* Cs$_{2}$SI$_{4}$Br$_{2}$ (I4/mmm): r2SCAN formation energy -0.96 eV atom⁻¹
* Cu2CoGeS4 (I-42m): r2SCAN formation energy -0.46 eV atom⁻¹
* SnRu$_{6}$Zr$_{3}$Ge$_{2}$ (Immm): PBEsol formation energy -0.61 eV atom⁻¹
* RbYCl4 (C2/c): r²SCAN+rVV10 formation energy -2.58 eV atom⁻¹
* La2Pd4Zn3Hg (C222): PBEsol formation energy -0.58 eV atom⁻¹
* SnGe$_{6}$Se$_{3}$Te$_{4}$ (R3m): r2SCAN (remark: doubtful: it includes the strain energy of another functional's geometry) formation energy -0.10 eV atom⁻¹
* GaInN$_{2}$ (P$\bar{3}$m1): LDA formation energy -0.18 eV atom⁻¹
* KSbS2 (C2/c): r²SCAN+rVV10 formation energy -0.87 eV atom⁻¹